Crystal	Symmetry	Case	Method	Result	expt.
PbBiCuFe2Se6	Cm	-	r2SCAN	density 6.46 g/cm³; energy above competing phases 37 meV/atom; cohesive energy 3.44 eV/atom	-
PdCr2O4	I41/amd	-	r2SCAN	density 5.93 g/cm³; energy above competing phases 181 meV/atom; cohesive energy 4.93 eV/atom; states at Fermi level 0.26 per eV per atom	-
Cs2SbCl6	P-3m1	-	r2SCAN	density 3.47 g/cm³; energy above competing phases 20 meV/atom; cohesive energy 2.90 eV/atom; states at Fermi level 0.48 per eV per atom	-
Hg2O (dimercury oxide)	C2/c	-	r²SCAN+rVV10	density 11.08 g/cm³; cohesive energy 1.71 eV/atom	-
Li3LuAs2	P-3m1	-	r2SCAN	density 5.70 g/cm³; cohesive energy 3.58 eV/atom	-
CaHfSiO5	C2/c	-	r2SCAN	density 5.35 g/cm³; energy above competing phases 7 meV/atom; cohesive energy 6.88 eV/atom	-
ScGa	Cmcm	-	PBEsol	density 4.91 g/cm³; states at Fermi level 0.90 per eV per atom	-
SrMgC	Pnma	-	r²SCAN+rVV10	density 3.49 g/cm³; cohesive energy 3.51 eV/atom	-
CaNiZnSi2	I-4m2	-	r2SCAN	density 4.54 g/cm³; energy above competing phases 30 meV/atom; cohesive energy 4.00 eV/atom; states at Fermi level 0.34 per eV per atom	-
MoAlB MAB phase	-	-	r2SCAN	density 6.41 g/cm³; cohesive energy 5.62 eV/atom; states at Fermi level 0.22 per eV per atom	density = 6.373 g/cm³
Cs2Sn2Ge2O7	P-3m1	-	r2SCAN	density 4.97 g/cm³; energy above competing phases -38 meV/atom; cohesive energy 4.54 eV/atom	-
VF3 (vanadium trifluoride)	P6/mmm	-	r²SCAN+U	density 2.86 g/cm³; energy above competing phases 15 meV/atom	VF3 (R-3c): density = 3.363 g/cm³ (292 K)
NbS3	P21/m	no spin	r²SCAN+rVV10	density 4.21 g/cm³; cohesive energy 4.92 eV/atom; states at Fermi level 0.33 per eV per atom	NbS3 (distorted ZrSe3 type, P-1): density = 4.143 g/cm³
KBi	P212121	-	r²SCAN+rVV10	density 5.11 g/cm³; energy above competing phases -22 meV/atom; cohesive energy 2.21 eV/atom	-
Al2O2Te	Cmc21	-	r2SCAN	density 4.14 g/cm³; energy above competing phases 177 meV/atom; cohesive energy 5.24 eV/atom	-
UCoGa5	P4/mmm	-	r2SCAN	density 8.93 g/cm³; energy above competing phases -29 meV/atom; cohesive energy 3.86 eV/atom; states at Fermi level 0.46 per eV per atom	density = 8.88 g/cm³ (HoGa5Co type, single crystal, X-ray density, X-ray diffraction)
La2Cu	I4/mcm	-	r2SCAN	density 6.53 g/cm³; cohesive energy 3.97 eV/atom; states at Fermi level 0.93 per eV per atom	-
Ir2TaGa	I4/mmm	-	PBEsol	density 17.80 g/cm³; states at Fermi level 0.23 per eV per atom	-
RbBi2IF6	Imm2	-	r²SCAN+rVV10	density 5.62 g/cm³; energy above competing phases 62 meV/atom; cohesive energy 3.70 eV/atom	-
KLi3TiSe4	R3m	-	r²SCAN+rVV10	density 2.94 g/cm³; cohesive energy 3.79 eV/atom	-
FeNiAl2	P4/mmm	-	r2SCAN	density 5.95 g/cm³; cohesive energy 4.56 eV/atom; states at Fermi level 0.51 per eV per atom	-
LaPtC	P4/mmm	-	r2SCAN	density 9.78 g/cm³; energy above competing phases 221 meV/atom; cohesive energy 6.37 eV/atom; states at Fermi level 0.41 per eV per atom	-
SrTi(PO4)2	C2/c	-	r2SCAN	density 3.47 g/cm³; energy above competing phases -11 meV/atom; cohesive energy 5.95 eV/atom	density = 3.492 g/cm³ (single crystal, 298 K, X-ray density, single-crystal X-ray diffraction)
Ra2FeGeO6	P21	-	r2SCAN	density 6.24 g/cm³; energy above competing phases 59 meV/atom; cohesive energy 5.10 eV/atom	-
Th7Co3	P63mc	-	r2SCAN	density 11.84 g/cm³; energy above competing phases -10 meV/atom; cohesive energy 5.72 eV/atom; states at Fermi level 1.11 per eV per atom	-
A-site-ordered BaSmMn2O6	P4/mmm	-	r2SCAN	density 7.06 g/cm³; states at Fermi level 0.10 per eV per atom	-
Sr3LaCrTc3O12	P1	-	r²SCAN+U	density 6.37 g/cm³	-
RbAuCl3	P42/mnm	-	r²SCAN+rVV10	density 4.62 g/cm³; energy above competing phases 6 meV/atom; cohesive energy 2.97 eV/atom	-
Nb5NiSn3	P63/mcm	-	r2SCAN	density 8.90 g/cm³; energy above competing phases 35 meV/atom; cohesive energy 5.38 eV/atom; states at Fermi level 0.47 per eV per atom	-
HfCuGe2	P4/nmm	-	r2SCAN	density 9.97 g/cm³; energy above competing phases -3 meV/atom; cohesive energy 4.92 eV/atom; states at Fermi level 0.36 per eV per atom	-
LiMgIr	P63/mmc	-	PBEsol	density 8.70 g/cm³; states at Fermi level 0.70 per eV per atom	-
BaTeO3 (barium tellurite)	P21/m	-	r²SCAN+rVV10	density 5.67 g/cm³; energy above competing phases -28 meV/atom; cohesive energy 4.81 eV/atom	-